Task: estimate the r2SCAN result for orthorhombic Ca4Ni4Si3 [Cmcm].
Answer: interband ε2 (3 eV) 8.1 and interband ε2 (5 eV) 5.3

Task: estimate the r2SCAN result for cubic La6Pd13Cd4 [Im-3m].
Answer: interband ε2 (3 eV) 11 and interband ε2 (5 eV) 6.6

Q: What does r2SCAN give for tetragonal Ca2ScPt7Ge3 [I-4m2]?
A: The interband ε2 (0.5 eV) is 53, the interband ε2 (0.75 eV) is 43, the interband ε2 (1 eV) is 35, the interband ε2 (1.25 eV) is 33, the interband ε2 (1.5 eV) is 32 and the interband ε2 (2 eV) is 24.

Q: What does r2SCAN give for Mg2Ni2PtZn5 [P4/mbm]?
A: The interband ε2 (0.5 eV) is 110, the interband ε2 (0.75 eV) is 51, the interband ε2 (1 eV) is 27, the interband ε2 (1.25 eV) is 20, the interband ε2 (1.5 eV) is 20 and the interband ε2 (2 eV) is 19.

Q: What does r2SCAN give for tetragonal Ag9Al2Sn [P4/mmm]?
A: The interband ε2 (3 eV) is 7.5 and the interband ε2 (5 eV) is 4.5.

Task: estimate the r2SCAN result for tetragonal Pd5InBi2 [I4/mmm].
Answer: interband ε2 (0.5 eV) 99, interband ε2 (0.75 eV) 56, interband ε2 (1 eV) 45, interband ε2 (1.25 eV) 30, interband ε2 (1.5 eV) 25 and interband ε2 (2 eV) 22

Q: What does r2SCAN give for rhombohedral Ba2CuAu6Ga [R-3m]?
A: The interband ε2 (0.5 eV) is 28, the interband ε2 (0.75 eV) is 29, the interband ε2 (1 eV) is 29, the interband ε2 (1.25 eV) is 24, the interband ε2 (1.5 eV) is 16 and the interband ε2 (2 eV) is 17.

Task: estimate the r²SCAN+rVV10 result for Ag2TeSe [Cm].
Answer: interband ε2 (3 eV) 12 and interband ε2 (5 eV) 7.7